At the r2SCAN level, AuCa3Pd2 (#65) shows a width of the energy range where the principal components of Re ε differ in sign of 0.00 eV and an average interband contribution to Im(ε) in the 800–2500 nm range of 32.
According to r2SCAN, MgPtSn2 (#63) has a width of the energy range where the principal components of Re ε differ in sign of 0.00 eV and an average interband contribution to Im(ε) in the 800–2500 nm range of 42.
According to r2SCAN, AuRh2Sc2 (#127) has a width of the energy range where the principal components of Re ε differ in sign of 0.00 eV and an average interband contribution to Im(ε) in the 800–2500 nm range of 40.
At the r2SCAN level, Ca2Ir2Mg3 (#12) shows a width of the energy range where the principal components of Re ε differ in sign of 0.00 eV and an average interband contribution to Im(ε) in the 800–2500 nm range of 37.
According to r2SCAN, Ca2Ir2Al3 (C2/m) has a width of the energy range where the principal components of Re ε differ in sign of 0.00 eV and an average interband contribution to Im(ε) in the 800–2500 nm range of 32.
According to r2SCAN, In3La2Zn (#69) has a width of the energy range where the principal components of Re ε differ in sign of 0.00 eV and an average interband contribution to Im(ε) in the 800–2500 nm range of 24.
According to r2SCAN, Mg6Rh2Pt (P42/mnm) has a width of the energy range where the principal components of Re ε differ in sign of 0.00 eV and an average interband contribution to Im(ε) in the 800–2500 nm range of 37.
According to r2SCAN, Ge3Rh4Y2Zn (#115) has a width of the energy range where the principal components of Re ε differ in sign of 0.00 eV and an average interband contribution to Im(ε) in the 800–2500 nm range of 36.